Computed values

Ti4TaNbMoAl9 in Pmmm, No. 47; GGA-PBE; volume of the unit cell (16 atoms): 257.6 Å³
Mo3Zn in Pm-3n, No. 223; r2SCAN+rVV10; volume of the unit cell: 119.4 Å³; number of formula units Z: 2; volume per atom: 14.93 Å³
CsGaSeTe in Fmmm, No. 69; PET-OMAD-S (machine-learned potential); volume of the unit cell (32 atoms): 1047 Å³
Ca2Pb in Pnma; GGA-PBE; volume of the unit cell: 396.7 Å³; number of formula units Z: 4
HfTiN2 in P3m1; GGA-PBEsol; volume of the unit cell: 124.4 Å³; number of atoms in the cell: 12; volume per atom: 10.36 Å³
GaAl7Sb8 in P3m1, No. 156; GGA-PBEsol; volume of the unit cell: 465.3 Å³; number of atoms in the cell: 16; volume per atom: 29.08 Å³
MgGeO3 in Pbca; r²SCAN; volume of the unit cell: 901.3 Å³; number of atoms in the cell: 80
zinc-blende ScN; GGA-PBE; volume of the unit cell (Z = 4): 117.3 Å³
Y2RuSi2 in P4/mbm, No. 127; GGA-PBEsol; volume of the unit cell: 186.0 Å³; number of formula units Z: 2
FeCoPt2 in P4/mmm, No. 123; EAM (force field); volume of the unit cell: 51.43 Å³; number of atoms in the cell: 4; volume per atom: 12.86 Å³
Mn4FeRu3Ni4Sn4 in P-43m, No. 215; GGA-PBEsol; volume of the unit cell (Z = 1): 222.1 Å³
MgZn3O4 in Pm, No. 6; PET-OMat-S (machine-learned potential); volume of the unit cell (8 atoms): 98.87 Å³
Na2PtF6 in Fm-3m, No. 225; PET-MAD-S 1.6 (machine-learned potential); volume of the unit cell (Z = 4): 481.3 Å³; volume per atom: 13.37 Å³
WIrRh3Ni3 in P-4m2; r²SCAN; volume of the unit cell (8 atoms): 103.6 Å³
Y3Sc2Ga2N7 in R-3m; GGA-PBEsol; volume of the unit cell (hexagonal axes): 502.7 Å³; number of formula units Z: 3
GaRuO4 in P-42_1m, No. 113; SCAN; volume of the unit cell: 123.5 Å³; number of atoms in the cell: 12
L12 Ni3Fe; GGA-PBEsol; volume of the unit cell (Z = 1): 42.44 Å³; volume per atom: 10.61 Å³
HfTi2N3 in I4/mmm, No. 139; r²SCAN; volume of the unit cell: 124.1 Å³; number of formula units Z: 2; volume per atom: 10.34 Å³
ZrAuCu4 in F-43m, No. 216; PET-OMat-S (machine-learned potential); volume of the unit cell: 337.7 Å³; number of atoms in the cell: 24
Nb14MoRu in Cmmm, No. 65; r²SCAN; volume of the unit cell (32 atoms): 560.6 Å³
PtF4 in I41md; SevenNet-0 (machine-learned potential); volume of the unit cell (Z = 4): 271.9 Å³; volume per atom: 13.60 Å³
Rh3IrAl4 in P4/mmm, No. 123; GGA-PBEsol; volume of the unit cell (8 atoms): 105.5 Å³
LaLuTi2O6 in I-42m; GGA-PBEsol; volume of the unit cell (Z = 2): 228.9 Å³
PuIn5 in Cmmm, No. 65; r²SCAN; volume of the unit cell: 305.9 Å³; number of formula units Z: 2